{"compound": "film of WC-type MoP(0001) on antifluorite Na2O(111), lattice match 2", "method": "r2SCAN+rVV10 with HSE06 band edges", "remark": "this method failed a lab check: a barrier's change between two metals on one substrate", "Schottky barrier height for electrons [eV]": 2.69, "Schottky barrier height for holes [eV]": 0.899}
{"compound": "NPTe", "space_group": "P1", "method": "r2SCAN+rVV10", "atomic volume [Å³/atom]": 21.5}
{"compound": "CuFe2O24P6Ti3", "space_group": "P1", "method": "r2SCAN+U", "convex hull distance ΔE_hull [meV atom⁻¹]": 33, "density ρ [g/cm^3]": 3.37}
{"compound": "AsFO4Sn", "space_group": "Pnma", "method": "r2SCAN", "formation energy [eV per atom]": -1.72}
{"compound": "CaCu9Zn2", "space_group": "I41/amd", "method": "r2SCAN", "dNN(Cu–Zn) [Å]": 2.45, "dNN(Ca–Cu) [Å]": 3.14}
{"compound": "Cd4SSe2Te", "space_group": "R3m", "system": "-1% biaxial strain in the (10-10) plane", "method": "PBEsol", "lowest zone-center optical phonon frequency (negative if imaginary) [cm^-1]": 22.56}
{"compound": "PtRu3Ti4", "space_group": "Pmmm", "method": "r2SCAN", "(ρλ)_max (worst transport axis) [×10⁻¹⁶ Ω m²]": 16.8}
{"compound": "Ba2F2Se3Sn", "space_group": "Pnma", "method": "r2SCAN+rVV10 shifted to the HSE06 gap", "refractive index at 589 nm for light polarized along a": 2.41, "index of refraction along b at a wavelength of 589 nm": 2.45, "refractive index nc at 589 nm": 2.30}
{"compound": "ordered Mg0.8Cd0.2Se", "space_group": "P3m1", "system": "missing Se atom (v_Se), site 1a: 0 0 0.72", "method": "r2SCAN+rVV10 with HSE06 band edges", "(2+/0) charge transition level above the VBM [eV]": 1.11, "(2+/0) charge transition level below the CBM [eV]": 1.51, "(0/−) charge transition level above the VBM [eV]": 2.41, "(0/−) charge transition level below the CBM [eV]": 0.20, "(−/2−) charge transition level above the VBM [eV]": 2.61, "(−/2−) charge transition level below the CBM [eV]": 0.01}
{"compound": "Zn2AgB", "space_group": "R3m", "method": "r2SCAN", "density of states within about 0.2 eV of the Fermi energy [states/eV per atom]": 0.210, "average Fermi velocity [10⁵ m/s]": 9.588, "isotropically averaged Drude plasma energy [eV]": 7.725, "intraband plasma frequency ωp (E ∥ ab) [eV]": 8.217, "unscreened plasma frequency along c [eV]": 6.631, "direction-averaged ρλ [10⁻¹⁶ Ω m²]": 9.783}
{"compound": "ordered AgBSe0.5S1.5", "space_group": "C2", "method": "r2SCAN", "bulk-to-shear modulus ratio": 3.42, "longitudinal wave speed cL [km/s]": 4.96, "transverse acoustic velocity [km/s]": 2.28, "Debye sound velocity vD [km/s]": 2.57, "Debye temperature [K]": 298, "minimum phonon thermal conductivity [W/mK]": 0.81}
{"compound": "CaHfNi2", "space_group": "P4/mmm", "method": "HSE06", "lowest zone-center optical phonon frequency (negative if imaginary) [cm^-1]": 82.96}
{"compound": "In2GeS4", "space_group": "C2/m", "system": "(100) surface, ending in half a plane of Ge over S", "method": "r2SCAN", "scalar surface stress ½ Tr f (positive if tensile) [N/m]": 0.2}
{"compound": "CaLiSb", "space_group": "Pnma", "method": "r2SCAN", "formation energy [eV per atom]": -1.11}
{"compound": "CoPd2Pt", "space_group": "P4/mmm", "method": "r2SCAN", "real part of the dielectric function at 633 nm": -17, "dielectric loss factor ε″ at 633 nm wavelength": 23}
{"compound": "O6Ta2Ti", "space_group": "P42/mnm", "method": "r2SCAN+U", "E(VB) − E(VB−1) in the spin channel of the valence-band maximum [eV]": 0.00}
{"compound": "Cd2F5Tl", "space_group": "Cmcm", "method": "HSE06", "computed minimum direct energy gap [eV]": 4.86, "computed Eg (with SOC) [eV]": 4.26, "computed Eg^dir (with SOC) [eV]": 4.79}
{"compound": "Cs2F12V3Zn", "space_group": "R-3m", "method": "r2SCAN+U", "total magnetic moment per atom [μB per atom]": 0.39}
{"compound": "Sc2PtAuGa4", "space_group": "Amm2", "method": "r2SCAN", "computed Eg (with SOC) [eV]": 0.00}
{"compound": "MnSi2Sm", "space_group": "Cmcm", "method": "r2SCAN", "atomic volume [Å³/atom]": 17.9}
{"compound": "ordered Cd0.25Hg0.75Sn0.5Si0.5P2", "space_group": "C2", "method": "TM", "remark": "doubtful: it includes the strain energy of another functional's geometry", "formation energy [eV per atom]": 0.04}
{"compound": "CdCs2Rb2Sb2", "space_group": "R-3m", "system": "121Sb Mössbauer parameters", "method": "r2SCAN+rVV10", "isomeric shift of Sb referred to InSb [mm/s]": 0.47, "signed quadrupole coupling constant (QCC) of Sb [mm/s]": -6.98, "EFG Vzz (Sb) [×10²¹ V/m²]": 15.9, "asymmetry parameter of the electric field gradient at Sb": 0.00}
{"compound": "cubic Ge(111) on top of trigonal HfS2(0001)", "method": "r2SCAN+rVV10 with HSE06 band edges", "valence-band offset (film minus the substrate) [eV]": 1.37, "conduction-band offset (film minus the substrate) [eV]": 0.195}
{"compound": "Ba3SbBO3", "space_group": "P63/mmc", "system": "at 300 K", "method": "r2SCAN+rVV10", "phonon thermal conductivity along the a axis [W/mK]": 2.2, "lattice contribution to the b-axis thermal conductivity [W/mK]": 2.2, "LTC along the c-axis [W/mK]": 1.9}
{"compound": "AgGa2LaRh", "space_group": "P4/nmm", "system": "(100) slab, slab thickness = 4.3 Å", "method": "r2SCAN", "density of states within about 0.2 eV of the Fermi energy [states/eV per atom]": 0.478}
{"compound": "Ca2Cl5I2Rb3", "space_group": "I4/mmm", "method": "HSE06", "computed minimum direct energy gap [eV]": 5.27, "computed Eg (with SOC) [eV]": 4.94, "computed Eg^dir (with SOC) [eV]": 4.94}
{"compound": "shandite-type Pb2Pd3Se2", "system": "(01-12) slab, terminated by PdPb2 over Se and, on the other side, terminated by Se over 2 Pd", "method": "r2SCAN", "surface energy averaged over both terminations [J/m^2]": 0.79, "average of the principal surface stresses (mean of both faces, tension positive) [N/m]": 1.1}
{"compound": "bixbyite In2O3", "system": "F-F pair (F_i–F_i)", "method": "HSE06", "remark": "F_i–F_i(+1) can rearrange into a lower defect; F_i–F_i can rearrange into a lower defect; F_i(+1) can rearrange into a lower defect; F_i can rearrange into a lower defect", "complex binding energy (energy cost of separating the pair) for F_i⁰ + F_i⁺ → (F_i-F_i)⁺ [eV]": 0.12}
{"compound": "CsRb2InBi2", "space_group": "Ibam", "method": "r2SCAN+rVV10", "atomic volume [Å³/atom]": 46.7}
{"compound": "Cu3Si", "space_group": "I4/mmm", "method": "r2SCAN", "compression modulus [GPa]": 162}
{"compound": "Ba4Ga3Si", "space_group": "Pmm2", "method": "r2SCAN", "remark": "metallic, and in good metals electrons carry most of the heat", "bulk-to-shear modulus ratio": 1.61, "longitudinal wave speed cL [km/s]": 3.12, "transverse acoustic velocity [km/s]": 1.82, "Debye sound velocity vD [km/s]": 2.01, "Debye temperature [K]": 184, "minimum phonon thermal conductivity [W/mK]": 0.35}
{"compound": "C2Hf4SSb", "space_group": "P-6m2", "method": "r2SCAN", "number of 5p electrons per antimony atom in filled states": 3.5, "occupied Sb 5p band centre relative to EF [eV]": -3.66, "number of 3p electrons per sulfur atom in filled states": 4.6, "occupied S 3p band centre relative to EF [eV]": -5.52}